First-principles data

At the TASK level, ordered Ga$_{0.5}$Al$_{0.5}$SiAs [Pmn2$_1$] shows a calculated excess of the least direct gap over the band gap in TASK of 0.00 eV.